{"compound": "wurtzite gallium nitride", "system": "(V_Ga + Ca_Ga) complex", "method": "HSE", "remark": "the host may rearrange around Ca_Ga–v_Ga(0); Ca_Ga–v_Ga can rearrange into a lower defect", "binding energy Eb for EF at midgap (positive means attraction) [eV]": 0.79, "binding energy Eb for neutral pair from neutral constituents (positive means attraction) [eV]": 2.08}